Computed values

LaGeSbO₆ [P312, trigonal] by r2SCAN -> unit cell volume 119.4 Å³, number of atoms in the cell 9
UCo₄Sn [F4̄3m, cubic] by LDA -> unit cell volume (Z = 4) 314.7 Å³, volume per atom 13.11 Å³